Computed values

Calculations on SbRh3 (Pm-3m) (on the lattice of VRh3) with PBEsol+DMFT yield an electronic heat capacity coefficient γ of 4.032 mJ/(mol K²).
With PBEsol+DMFT, we obtain for a (010) slab of Pd5V (Cmmm) (11.4 Å film) an electronic heat capacity coefficient γ of 26.058 mJ/(mol K²).
With PBEsol+DMFT, we obtain for RuMgO4 (Pnc2) an electronic heat capacity coefficient γ of 10.410 mJ/(mol K²).
Calculations on ZnTi3C (R-3m) with PBEsol+DMFT yield an electronic heat capacity coefficient γ of 9.675 mJ/(mol K²).
Calculations on a (111) slab of Cu3Au-type Ir3Ti (4.4 Å film) with PBEsol+DMFT yield an electronic heat capacity coefficient γ of 5.196 mJ/(mol K²).
Calculations on CoMn8 (I4/mmm) with PBEsol+DMFT (remark: not the ground state) yield an electronic heat capacity coefficient γ of 63.486 mJ/(mol K²).
With PBEsol+DMFT, we obtain for a (100) slab of PtPdCaGe2 (P4/nmm) (4.3 Å film) an electronic heat capacity coefficient γ of 7.920 mJ/(mol K²).
With PBEsol+DMFT, we obtain for Cu3AgCo3 (Imm2) an electronic heat capacity coefficient γ of 109.06 mJ/(mol K²).
With PBEsol+DMFT, we obtain for Ti2TaPb (P4/mmm) an electronic heat capacity coefficient γ of 6.944 mJ/(mol K²).
Calculations on ZnCo2Sc3 (P4/mmm) with PBEsol+DMFT yield an electronic heat capacity coefficient γ of 13.446 mJ/(mol K²).
With PBEsol+DMFT, we obtain for MoTi2TaP4 (Pmm2) an electronic heat capacity coefficient γ of 22.352 mJ/(mol K²).
Calculations on Mo2As3 (P-6m2) with PBEsol+DMFT yield an electronic heat capacity coefficient γ of 3.730 mJ/(mol K²).
With PBEsol+DMFT, we obtain for AgCo4Ti3 (C2/m) an electronic heat capacity coefficient γ of 20.712 mJ/(mol K²).
With PBEsol+DMFT, we obtain for CuBiO4 (Cmmm) an electronic heat capacity coefficient γ of 9.228 mJ/(mol K²).
Calculations on Ni4TiS4 (I-42m) with PBEsol+DMFT yield an electronic heat capacity coefficient γ of 36.774 mJ/(mol K²).
With PBEsol+DMFT, we obtain for VSe4 (P4/mcc) an electronic heat capacity coefficient γ of 5.020 mJ/(mol K²).
With PBEsol+DMFT, we obtain for Hf4RuRh (P4/mmm) an electronic heat capacity coefficient γ of 9.606 mJ/(mol K²).
With PBEsol+DMFT, we obtain for Ga5Al7Cr2Ti2 (I-42m) an electronic heat capacity coefficient γ of 182.9 mJ/(mol K²).
Calculations on a (110) slab of Mn3TaTi2 (P4/mmm) (4.2 Å film) with PBEsol+DMFT yield an electronic heat capacity coefficient γ of 25.818 mJ/(mol K²).
With PBEsol+DMFT, we obtain for Ag2Ni3Mg (P-3m1) an electronic heat capacity coefficient γ of 9.192 mJ/(mol K²).
Calculations on TaNbS4 (R3m) with PBEsol+DMFT yield an electronic heat capacity coefficient γ of 8.052 mJ/(mol K²).
With PBEsol+DMFT, we obtain for CuAg3Cl8 (R-3m) an electronic heat capacity coefficient γ of 10.28 mJ/(mol K²).
Calculations on NbTaTe4 (P3m1) (2 + 2 superlattice) with PBEsol+DMFT yield an electronic heat capacity coefficient γ of 17.562 mJ/(mol K²).
With PBEsol+DMFT, we obtain for Pd2Rh2Co (I4/mmm) (on the lattice of CoPt2Pd2) an electronic heat capacity coefficient γ of 58.65 mJ/(mol K²).
With PBEsol+DMFT, we obtain for Fe5Ta4Sc (P4/mmm) an electronic heat capacity coefficient γ of 57.84 mJ/(mol K²).
With PBEsol+DMFT, we obtain for Cu5Rh3 (I-4m2) an electronic heat capacity coefficient γ of 20.624 mJ/(mol K²).
Calculations on AgNiO2 (C2/c) with PBEsol+DMFT yield an electronic heat capacity coefficient γ of 26.676 mJ/(mol K²).
Calculations on GaFe2C (P-6m2) (-3% biaxial strain in the (10-10) plane) with PBEsol+DMFT yield an electronic heat capacity coefficient γ of 27.612 mJ/(mol K²).
With PBEsol+DMFT, we obtain for V4PdZn (P4/mmm) an electronic heat capacity coefficient γ of 22.050 mJ/(mol K²).
With PBEsol+DMFT, we obtain for GaMo (R-3m) an electronic heat capacity coefficient γ of 3.212 mJ/(mol K²).
With PBEsol+DMFT, we obtain for the (110) surface of ScCo (Pm-3m) (6.5 Å film) an electronic heat capacity coefficient γ of 9.288 mJ/(mol K²).
Calculations on Ag3Ru4Ir (P3m1) with PBEsol+DMFT yield an electronic heat capacity coefficient γ of 14.256 mJ/(mol K²).